| crystal | symmetry | case | method | remark | result |
|---|---|---|---|---|---|
| CrV2Te4 | Cm | - | r²SCAN+rVV10 | - | maximum local moment m_max 3.32 Bohr magnetons; magnetization 0.55 T; Fermi-level spin polarization magnitude 95 %; E(lowest non-FM order) − E(FM) 17 meV per magnetic atom |
| SrCaSiO4 (10-1) surface | P21/m | Ca-terminated, with O beneath, from the bulk band edges | hybrid DFT (HSE06) | - | surface electron affinity (EA) -1.19 eV |
| Pt3GaO8 | R-3m | neutral Ga interstitial, 24-atom cell | r²SCAN+rVV10+SOC | - | electronic DOS in a window of about ±0.4 eV centered on the Fermi energy 0.341 states/eV per atom |
| La3Pd2Cu9 | Immm | - | DFT (r2SCAN) | - | real dielectric function ε_1(633 nm) -4.0; ε″(633 nm) 15 |
| RaFeN3 | Cmcm | - | r²SCAN+SOC | - | MCA constant 0.40 MJ/m³; magnetic anisotropy energy (MAE) 0.20 meV per magnetic atom |
| Ca3NiAl3Ge2 | P-62m | - | DFT (r2SCAN) | - | interband contribution to ε_2 at 0.5 eV 7.9; interband contribution to ε_2 at 0.75 eV 12; interband contribution to ε_2 at 1 eV 21; interband contribution to ε_2 at 1.25 eV 35; interband contribution to ε_2 at 1.5 eV 21; interband contribution to ε_2 at 2 eV 27 |
| La2Zn15Al2 | R-3m | - | DFT (r2SCAN) | - | bulk modulus 88 GPa |
| Pd12Pt3Al | P4/mmm | - | r²SCAN+SOC | - | MCA constant -0.19 MJ/m³; spin magnetization 0.09 T |
| CuAu2TiSe4 | P21/m | - | r²SCAN+rVV10 | - | mean atomic volume 22.2 Å^3/atom |
| Fe2Se3 | C2/m | - | hybrid DFT (HSE06) | - | calculated electronic band gap 0.33 eV |
| In2RhS4 | Imma | - | DFT (r2SCAN) | - | F_vib(50 K) 37 meV per atom; F_vib(100 K) 33 meV per atom; F_vib(200 K) 16 meV per atom; F_vib(298 K) -11 meV per atom; F_vib(600 K) -136 meV per atom; F_vib(1000 K) -361 meV per atom |
| Hg4SiGe3Te4 | P3m1 | -2.25% biaxial strain in the (0001) plane | DFT (r2SCAN) | doubtful | strain-induced change in total energy 2.959 meV per atom |
| TbScTe | P4/nmm | wavelength: 633, thickness: 10 | PBEsol, from the optical spectrum | - | Drude plasma frequency 2.94 eV |
| CuGaO2 (01-12)/cubic CdSe (110) heterojunction | - | - | r²SCAN+rVV10 with HSE06 band edges | - | band offset VBM(CuGaO2) − VBM(CdSe) -0.05 eV; band offset CBM(CuGaO2) − CBM(CdSe) 1.00 eV |
| La3Cu4Zn7 | C2/m | - | DFT (r2SCAN) | - | mean atomic volume 18.3 Å^3/atom |
| Rb2Zn2OSe2 | C2/m | - | DFT (r2SCAN) | - | lowest zone-centre optic mode frequency (negative when imaginary) 69.13 1/cm; mean electronic dielectric constant ε_∞ 4.359; long-wavelength refractive index n_∞ averaged over polarisation directions 2.088 |
| AgAuAl2S4 | P2221 | - | r²SCAN0 | - | calculated electronic band gap 3.30 eV |
| K2CdPuS4 | P2/m | - | r²SCAN+rVV10 | - | m_e*[010] 2.8 m_0; effective mass of electrons at an angle of 8° to the crystallographic a axis 3.6 m_0; electron effective mass m_e* at 8° from the (001) normal 17 m_0 |
| SrAg2GeSe4 | I222 | n-type carriers | HSE06+SOC | - | largest ratio of power factor to scattering time at 300 K with a thermopower of at least 100 μV/K in magnitude 4.4 ×10¹⁰ W/(m K² s); largest ratio of power factor to scattering time at 600 K with a thermopower of at least 100 μV/K in magnitude 13 ×10¹⁰ W/(m K² s); largest ratio of power factor to scattering time at 900 K with a thermopower of at least 100 μV/K in magnitude 38 ×10¹⁰ W/(m K² s) |
| hexagonal NbN (10-10)/AgIn5Se8 (001) interface | - | - | r²SCAN+rVV10 | this method failed a lab check: work of separation | W_sep 0.458 J/m² |
| Mo2O4(P2O7) | Pnma | Ta replacing Mo, Wyckoff position 4c at (0.25, 0.25, 0.48), growth conditions giving the defect its lowest formation energy | r²SCAN with HSE06 band edges | further charges may be stable | formation energy at the VBM for charge state +3 -0.17 eV; formation energy at the VBM for charge state 0 2.96 eV; formation energy at the VBM for charge state -1 4.81 eV |
| Ba2In4Ga3Ge | P-4m2 | - | DFT (r2SCAN) | - | g(E_F) 0.22 per eV per atom |
| MnBe (110) surface | Pm-3m | - | DFT (r2SCAN) | - | WF 4.64 eV |
| SnGe11 | P1 | Sb replacing Ge (site 9 of 11), substitution level 1/33 | optPBE-vdW | - | electronic DOS in a window of about ±0.4 eV centered on the Fermi energy 0.169 states/eV per atom |